formula, space group, case, theory, remark, result
Sc-Mg-Ru compound Sc₄MgRu, #123, -, r²SCAN, "metallic, and in good metals electrons carry most of the heat", bulk over shear modulus 1.73; longitudinal sound speed 5.54 km/s; transverse sound speed 3.16 km/s; mean sound speed 3.51 km/s; Debye temperature 375 K; minimum lattice thermal conductivity 0.85 W/(m K)
Ba₂La₂Se₅ (barium lanthanum selenide), #64, at 300 K, r2SCAN+rVV10, -, median free path (heat carriers) 16 nm; median speed (heat carriers) 2.0 km/s; median lifetime (heat carriers) 7.3 ps
orthorhombic Cu₂ZnGeS₄, -, -, r²SCAN, -, shear modulus 37 GPa; Young's modulus 97 GPa
BaYCo₂O₅ (barium yttrium cobalt oxide), #123, spins alternating (001) planes, PBEsol+SOC, -, "density of states within about 0.2 eV of the Fermi level 1.056 states/eV per atom; largest spin moment on one atom 1.912 μB; largest orbital moment on one atom, in size 0.133 μB"
LaCo5P3, Cmcm, "Cl substituting for P (6-fold site), 1 in 12", HSE06, -, substitution energy 2.83 eV
Na₆MgS₄ (sodium magnesium sulfide), #186, interstitial S, r2SCAN with HSE06 band edges, -, transition level above valence band (+2/+1) 0.25 eV; transition level below conduction band (+2/+1) 3.31 eV; transition level above valence band (+1/0) 0.58 eV; transition level below conduction band (+1/0) 2.98 eV; transition level above valence band (0/-1) 2.52 eV; transition level below conduction band (0/-1) 1.04 eV
La2Ni3Si2, C2/m, -, r²SCAN, -, shortest distance between two atoms 2.287 Å
La₃Ni₂Si₃ (lanthanum nickel silicide), #63, -, r²SCAN, -, volume 21.1 Å³ per atom
film of body-centered cubic W(110) on ZnSe(110), -, -, r2SCAN+rVV10, -, shortest distance across 2.56 Å; interface dipole 0.70 eV
Cr-Mn-Al compound CrMnAl₂, #99, -, r²SCAN, -, states at the Fermi level 0.53 per eV per atom
CaIr2O6, P-31m, (0001) surface, r²SCAN, may be polar, surface energy 0.93 J/m²
K2Dy4Cu4S9, C2/m, -, HSE06, 4f levels left out, calculated least direct gap 1.99 eV
C26H29NO6, P1, -, r2SCAN+rVV10, -, formation energy -0.23 eV per atom
Na₂HoIO₆, #14, -, r2SCAN shifted to the HSE06 gap, 4f levels left out, onset of direct absorption at 1 per μm 5.02 eV; calculated onset above band gap 0.35 eV; onset of direct absorption at 10 per μm 5.70 eV; direct absorption at 589 nm 0.00 per μm; efficiency of an ideal solar cell 0.5 μm thick by direct absorption 0.0 %
CuPuBr₅ (copper plutonium bromide), #15, -, r2SCAN+rVV10, -, magnetic moment 0.57 μB per atom
Sc-Ru-Rh-Ga compound ScRuRhGa, #47, -, r²SCAN, -, elastic constant (C44) 100 GPa; elastic constant (C55) 72.5 GPa; elastic constant (C66) 93.8 GPa